L12 Ni3Co (space group Pm-3m)
functional: HSE12
V/N: 11 Å3/atom

cesium silver iodide Cs$_{5}$AgI$_{4}$ (space group I4/mmm)
functional: GW (G₀W₀@r²SCAN)
computed lowest direct band-gap energy E$_{dir}$: 3.772 eV

NaFeI4 (space group I-4)
functional: r²SCAN+U+rVV10
computed band gap: 1.7 eV

half-Heusler ThNiSn(110)/orthorhombic YBO$_{3}$(100) interface
functional: r²SCAN+rVV10
work of interfacial separation: 2.15 J/m^2
shortest interatomic distance across the interface: 2.48 Å
dipole-induced potential shift at the interface: 1.03 eV

Ca$_{2}$La$_{4}$N$_{2}$Sb$_{3}$ (space group I4/mmm)
functional: r²SCAN+rVV10
hyperbolic bandwidth: 0.37 eV
mean imaginary part of the interband dielectric function from 800 to 2500 nm: 2.8

melt-quenched amorphous As–Te (35 at.% As and 65 at.% Te)
functional: r²SCAN+rVV10
remark: a learned potential made the glass; its conductivities tend to be high
Cahill-Watson-Pohl minimum thermal conductivity at T = 300 K: 0.25 W/m-K
Cahill–Pohl κ$_{min}$(T → ∞): 0.25 W/m-K
speed of sound (longitudinal): 2.24 km s⁻¹
transverse speed of sound: 1.20 km s⁻¹

CsI2Br (space group Pnma)
functional: r2SCAN meta-GGA
V/N: 45 Å3/atom

copper niobium oxide Cu$_{3}$Nb$_{2}$O$_{8}$ (space group P$\bar{1}$)
functional: r²SCAN and HSE06
largest ω$_{LO}$ among the polar modes: 911 cm-1

manganese zinc oxide MnZnO$_{2}$ (space group P$\bar{4}$m2)
functional: DFT (PBEsol)
V/N: 12 Å3/atom

sodium silver zinc fluoride NaAgZnF$_{4}$ (space group Imma), oxygen at the fluorine position (O$_\text{F}$), Wyckoff position 8h (0, 0.05, 0.24)
functional: HSE06 hybrid DFT
remark: further charges may be stable
transition level ε(0/1-) measured from the VBM: 1.78 eV
transition level ε(0/1-) measured down from the CBM: 2.00 eV

amorphous SiO2, interstitial F
functional: HSE06 hybrid DFT
remark: this method failed its lab check; a learned potential made the glass; HSE06 spreads holes too much in silica; the carrier often lies away from the defect
standard deviation of the (0/-1) trap level above E$_{V}$ among sites: 0.44 eV

orthorhombic Ru$_{5}$Si$_{3}$(010)/wurtz-stannite Cu$_{2}$MgSiSe$_{4}$(010) interface
functional: r²SCAN+rVV10
remark: this method failed a lab check: work of separation
work of interfacial separation: 1.22 J/m^2

Se$_{4}$Te (space group Cc)
functional: HSE06+SOC
relaxation-time-normalized electrical conductivity of the undoped crystal along its most conductive axis at 600 K: 0.00061 ×10¹⁸ per Ω m s
relaxation-time-normalized electrical conductivity of the undoped crystal along its most conductive axis at 900 K: 0.033 ×10¹⁸ per Ω m s
undoped electrical conductivity over relaxation time along the second principal axis at 600 K: 0.00019 ×10¹⁸ per Ω m s
undoped electrical conductivity over relaxation time along the second principal axis at 900 K: 0.011 ×10¹⁸ per Ω m s
undoped σ/τ along the least conducting axis at 600 K: 8.2e-05 ×10¹⁸ per Ω m s
undoped σ/τ along the least conducting axis at 900 K: 0.0047 ×10¹⁸ per Ω m s

HfNi$_{2}$Pt intermetallic (space group P4/mmm)
functional: r2SCAN meta-GGA
plasma frequency ω$_{p}$: 2.58 eV
RMS Fermi velocity: 4.48 ×10⁵ m/s
interconnect figure of merit ρλ: 47.1 ×10⁻¹⁶ Ω m²
lowest plasma frequency ω$_{p}$: 2.24 eV
maximum plasma energy ħω_p: 2.74 eV
ρ$_{0λ}$ along the best axis: 39.3 ×10⁻¹⁶ Ω m²

CuNpF₆ (space group P1̄, #2)
functional: r2SCAN meta-GGA
total magnetic moment per atom: 0.2 μB per atom

HfNb2Pt (space group P42/mmc)
functional: PET-OMat-S (machine-learned potential)
V/N: 18 Å3/atom